Calculated properties

Crystal, Symmetry, Functional, Remark, Magnetic moment per formula unit [μB]
L21 MnPd2Sb, -, PBEsol, -, 4.35
La2Si, Pnma, r²SCAN, -, 1.79
RbGdBeS3, Cmcm, r2SCAN+rVV10, -, 0.00
CaCoSi, P4/nmm, r2SCAN+rVV10, -, 0.00
Ge2MoO6, C2/c, r2SCAN+U, -, 2.00
FeRh4AgGa2, P4/mmm, PBEsol+SOC, -, 4.49
MgZr2Rh3, P-3m1, r²SCAN, -, 0.00
Zr2CdZn, Fm-3m, r²SCAN, -, 0.00
NaLi4F5, C2/m, r²SCAN, -, 0.00
ZrNiAsP, P4/nmm, r²SCAN, -, 0.00
RbVB2O6, Pmn21, r²SCAN, -, 0.00
Hf2V4Ga3N3, C2/c, r²SCAN, -, 0.00
Fe2PtNi2, I4mm, PBEsol, doubtful; another spin order may be lower, 6.87
sodium bismuth tetrafluoride, P4/mmm, r²SCAN, -, 0.00
MnWPt10, C2/m, AM05, not the ground state, 4.53
lithium rhenate(VII), Cmcm, r2SCAN+rVV10, -, 0.00